First-principles data

compound	symmetry	system	theory	remark	result
Na$_3$Pa$_3$UN$_8$	R$\bar{3}$m, no. 166	-	r²SCAN	-	EFG V$_{zz}$ (U) 93.3 ×10²¹ V/m²; asymmetry parameter of the electric field gradient at U 0.00
Pd$_8$In$_2$Sn	C2/m, no. 12	-	r²SCAN	-	Pd 4d partial density of states at the Fermi level per eV per Pd atom 0.33; In 5s partial density of states at the Fermi level per eV per In atom 0.093; In 5p partial density of states at the Fermi level per eV per In atom 0.38; Sn 5s partial density of states at the Fermi level per eV per Sn atom 0.10; Sn 5p partial density of states at the Fermi level per eV per Sn atom 0.43
BiRhTiO$_6$	P312, no. 149	at 300 K	r²SCAN	-	Λ$_{median}$ of heat-carrying phonons 34 nm; median group velocity v$_g$ of the heat carriers 2.8 km/s; κ-weighted median phonon relaxation time 11 ps
Ti$_2$MnFe$_3$	P6$_3$/mmc, no. 194	-	r2SCAN+SOC	-	anisotropy constant K 0.78 MJ/m³; magnetocrystalline anisotropy (MCA) 0.098 meV per magnetic atom; μ₀H_a 1.9 T; dimensionless magnetic hardness (κ) 0.99; theoretical maximum energy product 199 kJ/m³; magnetic polarization J (spin only) 1.00 T
Ti2Sn	P63/mmc	-	r²SCAN	-	⟨ω$_{ph}$⟩ 185 cm^-1; Debye temperature from the first moment of the phonon density of states 355 K; largest phonon band gap 0 cm^-1; zero-point vibrational energy 34.4 meV per atom; specific heat c$_v$ at 298 K 0.324 J/g·K
Mg$_2$NF	Fd$\bar{3}$m, no. 227	-	PBEsol	-	strong-absorption onset (α = 10 μm⁻¹) 3.901 eV; power reflection coefficient at 589 nm 11.09 %; index of refraction at 589 nm 1.987; extinction coefficient k at 589 nm 0.128; index of refraction at 193 nm 2.358; extinction coefficient k at 193 nm 0.787
V2FePt	P4/mmm	-	r²SCAN	-	d ln μ/d ln V of the magnetic moment μ 4.40; bulk modulus 215 GPa
La6SeS5	C2/m	-	r2SCAN+rVV10	-	second-order elastic constant C$_{46}$ 32.2 GPa
TeSe$_2$	R$\bar{3}$m, no. 166	(0001) face, outermost layer Se, subsurface Te	r2SCAN+rVV10	-	cleavage energy E$_{cl}$ 20.3 meV Å⁻²; scalar surface stress ½ Tr f (positive if tensile) 0.1 N/m
Sc$_2$Nb	C2/m, no. 12	-	r²SCAN	-	reflectance at 450 nm 58 %; reflectance at 550 nm 60 %; reflectance at 633 nm 60 %; reflectance at 650 nm 60 %
ZrTi2	Cmcm	-	r²SCAN	-	C$_{abs}$/V of a small sphere in water (400–700 nm) 12 μm²/μm³; C$_{abs}$/V of a small sphere in water (700–1350 nm) 4.0 μm²/μm³
pyrochlore Sn$_2$Ta$_2$O$_7$	-	-	LDA	-	heat of formation -2.51 eV/atom
PdAu$_2$Sn$_2$Sb$_2$	C2/m, no. 12	(110) face, 3.9 Å film	r²SCAN	-	mean distance to the closest neighbouring atom 2.687 Å; geometric slab thickness excluding atomic radii 2.840 Å; shortest interatomic distance 2.675 Å
Si$_3$CSn$_2$	Imm2, no. 44	-0.75% biaxial strain in the (100) plane	r²SCAN	-	unit-cell parameter a 3.826 Å; b 3.884 Å; unit cell dimension c 16.52 Å; mass per unit volume 4.514 g/cm^3; mean distance to the closest neighbouring atom 2.309 Å; d$_{min}$(C–first shell) 2.111 Å
NiP$_3$O$_9$	P$\bar{1}$, no. 2	-	r2SCAN+U shifted to the HSE06 gap	-	refractive index at 589 nm for light polarized at 42° to b 1.02; refractive index (589 nm, 37° from c) 1.44; principal refractive index at 589 nm (48° from a) 1.69
BaVO$_3$	P1, no. 1	-	r2SCAN+U	-	specific heat c$_v$ at 298 K 0.423 J/g·K
Tl$_3$NbO$_4$	Imm2, no. 44	-	r²SCAN	-	shortest Nb–O bond length 1.84 Å; shortest Tl–O bond length 2.44 Å
MgFe$_4$(PO$_4$)$_4$	Pm, no. 6	-	HSE06	-	maximum absolute site-projected moment within Fe spheres 4.03 μB; maximum absolute site-projected moment within O spheres 0.11 μB
CuNbO$_3$	P2$_1$/c, no. 14	-	r2SCAN shifted to the HSE06 gap	-	RI at 589 nm (close to the ab-plane normal) 3.11; principal refractive index at 589 nm (10° from a) 3.37; refractive index at 589 nm for light polarized along b 3.40
ZrH$_2$I$_2$Br$_2$	C2/m, no. 12	-	HSE06	-	calculated band-gap energy 1.95 eV
BeMn$_2$O$_3$	Imm2, no. 44	-	r²SCAN	not the ground state	minimum optical phonon frequency ω$_{min}$ at the Γ point (imaginary modes negative) 111.2 cm^-1
ZnCr$_2$VO$_6$	P1, no. 1	-	r2SCAN+U and HSE06	signs depend on the cell's orientation	piezoelectric stress constant (e$_{31}$) -0.92 C/m²; piezoelectric stress constant (e$_{32}$) -1.02 C/m²; piezoelectric stress constant (e$_{33}$) -0.22 C/m²; piezoelectric stress constant (e$_{34}$) 0.17 C/m²; piezoelectric stress constant (e$_{35}$) -0.35 C/m²; piezoelectric stress constant (e$_{36}$) -0.18 C/m²
V$_3$Sn contact on CdSe(000$\bar{1}$)	-	-	r²SCAN	-	areal energy density of the interface 0.64 J m⁻²
AgCuZnSnSe$_4$	I$\bar{4}$, no. 82	-	r2SCAN+rVV10	-	rms vibrational amplitude of silver along a single axis at T = 298 K 0.169 Å; rms vibrational amplitude of copper along a single axis at T = 298 K 0.146 Å; rms vibrational amplitude of zinc along a single axis at T = 298 K 0.127 Å; rms vibrational amplitude of tin along a single axis at T = 298 K 0.107 Å; rms vibrational amplitude of selenium along a single axis at T = 298 K 0.116 Å